Within r2SCAN+rVV10, TlAsSe2 in R-3m is found to have a cell volume V (hexagonal axes) of 303.4 Å³ and a number of atoms in the cell of 12. Within r2SCAN meta-GGA, Ag32SbO16N15S8 in P1 is found to have a unit cell volume (Z = 1) of 1125 Å³. L12 trinickel silicide was studied in revPBE, where its conventional cell volume equals 43.84 Å³ and its number of formula units Z equals 1. Pd6Sb2P in P-62m was studied in r2SCAN meta-GGA, where its unit cell volume (9 atoms) equals 149.1 Å³. Ga2InN3 in P6_3mc was studied in PET-OMat-S (machine-learned potential), where its unit cell volume (Z = 2) equals 158.0 Å³. Hg5S4O14 in C2 was studied in rev-vdW-DF2, where its cell volume V (Z = 2) equals 780.6 Å³. Within PBEsol+D3(BJ), Mg2HgZnS4 in P3m1 is found to have a volume of the conventional unit cell of 174.0 Å³, a number of formula units Z of 1 and a volume per atom of 21.74 Å³. Within DFT (PBEsol), Cd3Ag2Zn2P4 in P-3m1 is found to have a cell volume V of 205.2 Å³ and a number of formula units Z of 1. Ba3Pb3V4S16 in C2/m was studied in DFT (PBE), where its unit-cell volume equals 1395 Å³ and its number of formula units Z equals 2. Within vdW-DF-cx, LaCu5 in F-43m is found to have a conventional cell volume (24 atoms) of 360.6 Å³. Hf2WSn3 in R-3m was studied in r2SCAN+SOC, where its conventional cell volume (hexagonal axes, 18 atoms) equals 376.8 Å³. Within r2SCAN+U+rVV10, Ni3(AsO4)2 in Cmce is found to have a conventional cell volume (52 atoms) of 540.8 Å³.